Calculated properties

Task: estimate the r2SCAN+SOC result for hole carriers in NbOI2 (space group C2) (remark: The undoped crystal's own electrons and holes change the coefficient by 10 μV/K or more up to 10¹⁹ per cm³ at 900 K, and the second set's often at heavier doping and lower temperature too. Those values, of which some even have their sign reversed, hang on the gap, and on giving electrons and holes the same relaxation time. r2SCAN usually makes a gap too narrow. HSE06 gives these bands a gap of 1.61 eV).
Answer: highest power factor over relaxation time (300 K) 14 ×10¹⁰ W/(m K² s), highest power factor over relaxation time (600 K) 21 ×10¹⁰ W/(m K² s) and highest power factor over relaxation time (900 K) 23 ×10¹⁰ W/(m K² s)

Q: What does r2SCAN+SOC give for negative charge carriers (e⁻) in ScGeF7 (space group P2_1/m)?
A: The highest power factor over relaxation time (300 K) is 7.5 ×10¹⁰ W/(m K² s), the highest power factor over relaxation time (600 K) is 13 ×10¹⁰ W/(m K² s) and the highest power factor over relaxation time (900 K) is 18 ×10¹⁰ W/(m K² s).

Q: What does HSE06+SOC give for hole carriers in Ga2Se3 (space group I4_1md)?
A: The highest power factor over relaxation time (with a coefficient of at least 100 microvolt per K, 300 K) is 5.0 ×10¹⁰ W/(m K² s).

Q: What does HSE06+SOC give for hole carriers in ordered ZnTe0.5Se0.5 (space group Cm)?
A: The highest power factor over relaxation time (300 K) is 5.7 ×10¹⁰ W/(m K² s), the highest power factor over relaxation time (600 K) is 19 ×10¹⁰ W/(m K² s) and the highest power factor over relaxation time (900 K) is 33 ×10¹⁰ W/(m K² s).

Q: What does HSE06+SOC give for hole carriers in PdBa4O6 (space group R-3c)?
A: The highest power factor over relaxation time (300 K) is 4.5 ×10¹⁰ W/(m K² s), the highest power factor over relaxation time (600 K) is 12 ×10¹⁰ W/(m K² s) and the highest power factor over relaxation time (900 K) is 19 ×10¹⁰ W/(m K² s).

Task: estimate the HSE06 result for negative charge carriers (e⁻) in zircon-type VSmO4.
Answer: highest power factor over relaxation time (300 K) 4.3 ×10¹⁰ W/(m K² s), highest power factor over relaxation time (600 K) 11 ×10¹⁰ W/(m K² s) and highest power factor over relaxation time (900 K) 20 ×10¹⁰ W/(m K² s)

Q: What does r2SCAN+SOC give for negative charge carriers (e⁻) in TaScS4 (space group P2/m) (remark: The undoped crystal's own electrons and holes change the coefficient by 10 μV/K or more up to 10¹⁹ per cm³ at 600 K and up to 10²⁰ at 900 K, and the second set's often at heavier doping and lower temperature too. Those values hang on the gap, and on giving electrons and holes the same relaxation time. r2SCAN usually makes a gap too narrow. HSE06 gives these bands a gap of 0.70 eV)?
A: The highest power factor over relaxation time (300 K) is 23 ×10¹⁰ W/(m K² s), the highest power factor over relaxation time (600 K) is 46 ×10¹⁰ W/(m K² s) and the highest power factor over relaxation time (900 K) is 58 ×10¹⁰ W/(m K² s).

Task: estimate the r2SCAN+SOC result for negative charge carriers (e⁻) in CdYbGe (space group P-62m) (remark: The undoped crystal's own electrons and holes change the coefficient by 10 μV/K or more up to 10²⁰ per cm³ at 300 K, up to 10²¹ at 600 K and up to 10²¹ at 900 K, and the second set's often at heavier doping and lower temperature too. Those values hang on the overlap, and on giving electrons and holes the same relaxation time. r2SCAN can close a real gap).
Answer: highest power factor over relaxation time (300 K) 51 ×10¹⁰ W/(m K² s), highest power factor over relaxation time (600 K) 88 ×10¹⁰ W/(m K² s) and highest power factor over relaxation time (900 K) 88 ×10¹⁰ W/(m K² s)